CoVS₂ (space group Pnma, orthorhombic) by r²SCAN → number of 3d electrons per cobalt atom in filled states 7.7, occupied Co 3d band center relative to the Fermi level -2.33 eV, number of 3d electrons per vanadium atom in filled states 3.8, occupied V 3d band center relative to the Fermi level -2.23 eV, number of 3p electrons per sulfur atom in filled states 4.6, occupied S 3p band center relative to the Fermi level -4.59 eV